First-principles data

When Li3US4 in I4/mmm is calculated with hybrid DFT (HSE06), the calculated minimum direct band gap is 2.24 eV.
We ran DFT (r2SCAN) on LaNiCuAl in R3m and found that its bulk modulus B0 is 83 GPa.
We ran r2SCAN+U on Fe2P2O7 in P2_1/c (300 K) and found that its intragranular κ_lat along the a axis (grain size 100 nm) is 1.5 W/m-K and its lattice thermal conductivity along the b axis within a single 100 nm grain is 1.7 W/m-K.
When Cu8Si in I4/mmm is calculated with DFT (r2SCAN), the bare intraband plasma frequency ħω_p is 7.49 eV, the minimum unscreened plasma energy over polarizations is 7.27 eV, the negative of the ratio of the real to the imaginary part of the permittivity at 633 nm is 2.3, the absorptance averaged over the solar spectrum in the opaque limit is 21 %, the daylight transmission at 10 nm thickness is 43 % and the mean imaginary dielectric constant ε₂ due to interband transitions at wavelengths of 800 to 2500 nm is 37.
We ran r2SCAN with HSE06 band edges on Se-site N (N_Se) in BaSrZn2O2Se2 in P3m1 (Wyck. 1b, frac. coords. 1/3 2/3 0.21) and found that its emission FWHM at 300 K for electron capture in charge state 0 is 0.51 eV.
When Mn6O11F in Cm is calculated with r2SCAN+U, the principal EFG component Vzz at the F site is -10.8 ×10²¹ V/m² and the EFG asymmetry parameter η at the F site is 0.30.
When Ca2Ag3Al5 in P-4m2 is calculated with DFT (r2SCAN), the atomic volume is 20.8 A^3/atom.
When a (010)-oriented surface of BiCoO(AsO4) in P-1 (terminated by a half-occupied layer of O over Co) is calculated with r2SCAN+U, the surface formation energy is 0.80 J/m2.
When C on O's site in amorphous Al2O3 (mean over sites) is calculated with hybrid DFT (HSE06) (remark: this method failed its lab check; a learned potential made the glass), the effective Hubbard correlation energy U of the defect in the +1 charge state is 0.13 eV, the effective Hubbard correlation energy U of the defect in the 0 charge state is 0.14 eV and the effective Hubbard correlation energy U of the defect in the -1 charge state is 1.29 eV.
We ran DFT (r2SCAN) on SrBi(BF4)F6 in P2_1/c and found that its mean Bader charge on strontium atoms is 1.79 e, its mean Bader charge on bismuth atoms is 3.04 e, its mean Bader charge on boron atoms is 2.53 e and its mean Bader charge on fluorine atoms is -0.74 e.
When cubic HfN (100) on top of tetragonal Mo2B (101) is calculated with r2SCAN+rVV10, the work of separation W_sep is 3.41 J/m2, the shortest interatomic distance across the interface is 2.17 Å and the contact potential Vc is -1.88 eV.
When SrRhZn in P-6m2 is calculated with hybrid DFT (HSE06), the E_f is -0.38 eV/atom.
We ran PBEsol+DMFT at 600 K with a fixed double counting on Ti8VCr3Sn4 in P-43m (double counting: fixed, bands: pbesol, kelvin: 600) and found that its magnetic-ion share of the DMFT DOS at the gap edge where that share is smaller (0 if gapless or if a wide band sets the gap) is 0.00 %.
When a-ZnO-In2O3-Ga2O3-SnO2 (12 mol% In2O3, 7.8 mol% Ga2O3 and 6 mol% SnO2, balance ZnO) is calculated with r2SCAN with HSE06's shift (remark: a learned potential made the glass), the n (λ = 633 nm) is 2.072.
We ran DFT (r2SCAN) on La2MgPt4Sb3 in P-4m2 and found that its CIELAB lightness L* is 72, its CIE a* is 3, its color parameter b* is -1 and its colour coordinate C* (CIELAB) is 3.
When CsNaGa2H8 in R-3 is calculated with DFT (r2SCAN), the number of electrons in occupied 1s states per H atom is 1.2 and the centroid of the occupied H 1s PDOS (E_VBM = 0) is -1.31 eV.
When Mn2FeSi in Pmmm is calculated with DFT (r2SCAN), the number of electrons in occupied 3d states per Mn atom is 5.8, the normalized first moment of the occupied Mn 3d projected density of states about EF is -2.70 eV, the number of electrons in occupied 3d states per Fe atom is 6.8, the normalized first moment of the occupied Fe 3d projected density of states about EF is -2.51 eV, the number of electrons in occupied 3p states per Si atom is 3.3 and the normalized first moment of the occupied Si 3p projected density of states about EF is -4.33 eV.
When ZnCN2 in I-42d is calculated with DFT-PBEsol, the lowest optical-branch frequency at the BZ center (negative for an imaginary mode) is 56.09 cm^-1.
When SrNiCoF6 in P-31c is calculated with r2SCAN+U, the local magnetic moment on Ni is 1.75 μB, the local magnetic moment on Co is 2.65 μB and the local magnetic moment on F is 0.06 μB.
When chalcostibite CuSbS2 is calculated with r2SCAN+rVV10, the elastic tensor component C11 is 117 GPa, the elastic tensor component C12 is 28.1 GPa, the elastic tensor component C13 is 28.3 GPa, the elastic tensor component C22 is 108 GPa, the elastic tensor component C23 is 42.1 GPa and the elastic tensor component C33 is 81.4 GPa.
When Ru3MoN2 in P3m1 is calculated with MS1, the calculated band-gap energy is 0.00 eV.
We ran DFT (r2SCAN) on Rb2KYbF6 in P2_1/c and found that its electron effective mass mn* (density of states) is 30 m_e, its conduction band effective density of states Nc at 300 K is 4.2e+21 cm⁻³, its energy separation to the next conduction band of the same spin is 0.00 eV, its spin splitting between the conduction band edges is 3.85 eV, its hole DOS effective mass is 39 m_e and its NV (300 K) is 6.2e+21 cm⁻³.
We ran DFT (r2SCAN) on FePTe in P2_1/c and found that its average electron effective mass is 1.80 m_e.
When Zn-site Sb (Sb_Zn) (site 1 of 3) in CdHgZn6Se8 in P-42m (8.33% Sb doping) is calculated with DFT (r2SCAN), the lattice constant a is 5.814 Å, the lattice parameter c is 11.86 Å, the average nearest-neighbor distance at the 4-coordinate dopant site is 2.824 Å and the change in cell volume per atom is 3.438 %.
When Ag2CdSiTe3Se in P1 (temperature: 300) is calculated with Boltzmann equation in r2SCAN+rVV10, the average κL at 300 K (BTE, r2SCAN) is 0.43 W/m-K, the smallest principal value of the lattice thermal conductivity tensor at 300 K from r²SCAN with van der Waals interactions is 0.38 W/m-K, the lattice thermal conductivity anisotropy κ_max/κ_min at 300 K (dispersion-corrected r2SCAN) is 1.3, the mode-averaged phonon linewidth normalized by frequency at 300 K in r2SCAN with van der Waals corrections is 7.6 % and the proportion of κL due to wave-like phonon tunnelling at 300 K (Boltzmann equation, r2SCAN) is 27.98 %.
We ran r2SCAN+rVV10 on Tl3Ce3US8 in R-3m and found that its number of electrons in occupied 6d states per U atom is 2.3, its number of electrons in occupied 5f states per U atom is 2.8, its centroid of the occupied U 5f PDOS (E_VBM = 0) is -1.26 eV, its number of electrons in occupied 3p states per S atom is 4.6 and its centroid of the occupied S 3p PDOS (E_VBM = 0) is -3.16 eV.
When RbW3Cl9 in P-3 is calculated with r2SCAN+U, the shear modulus μ is 7.5 GPa, the elastic modulus is 17.4 GPa, the Poisson's ratio (μ) is 0.16, the ρ_calc is 4.67 g/cm3, the bulk modulus is 8.5 GPa and the universal anisotropy index A^U is 0.63.
When BaMg in Imma is calculated with DFT (r2SCAN), the DOS at the Fermi level is 1.04 per eV per atom.
We ran r2SCAN shifted to the HSE06 gap on Na3Sc2V3O12 in Ia-3d and found that its refractive index in the long-wavelength limit is 1.98, its high-frequency dielectric constant ε∞ is 3.94, its 589 nm refractive index is 2.04, its Abbe number is 25, its lowest photon energy with direct absorption coefficient α_dir ≥ 1 μm⁻¹ is 4.96 eV and its calculated absorption threshold measured from the band-gap energy is 0.15 eV.
We ran r2SCAN+rVV10 on Fd-3m ZnFe2O4(100) on F-43m InP(100) and found that its shortest interatomic distance across the interface is 2.12 Å and its interfacial dipole shift is 1.38 eV.
When Mg2HfZr3N6 in C2/m is calculated with DFT (r2SCAN), the interband part of Im ε(ω) at a photon energy of 0.5 eV is 7.2, the interband part of Im ε(ω) at a photon energy of 0.75 eV is 1.7, the interband part of Im ε(ω) at a photon energy of 1 eV is 1.6, the interband part of Im ε(ω) at a photon energy of 1.25 eV is 1.8, the interband part of Im ε(ω) at a photon energy of 1.5 eV is 1.4 and the interband part of Im ε(ω) at a photon energy of 2 eV is 0.82.
We ran DFT (r2SCAN) on Hf5MoN6 in C2/m and found that its σ_abs/V for a small spherical nanoparticle in water at λ = 400–700 nm is 20 μm²/μm³ and its σ_abs/V for a small spherical nanoparticle in water at λ = 700–1350 nm is 3.4 μm²/μm³.